Simulation summary

* NbAg₂SbO₆ in R3, No. 146: r²SCAN magnetic moment per atom 0.0 μB per atom
* ordered In₀.₈Al₀.₂P₀.₆As₀.₄ in I4̄m2, No. 119: GGA-PBEsol frequency of the lowest Γ-point optical mode (negative values denote imaginary frequencies) 48.12 cm-1
* PdRbCsBr₄ in Pmmm, No. 47: r²SCAN+rVV10 ΔE_hull 16 meV per atom, cohesive energy (E_coh) 3.06 eV atom⁻¹, D_calc 3.98 g/cm^3
* Pd₃Pt₂ in I4/mmm, No. 139, +1% biaxial strain in the (110) plane: GGA-PBEsol frequency of the lowest Γ-point optical mode (negative values denote imaginary frequencies) 61.67 cm-1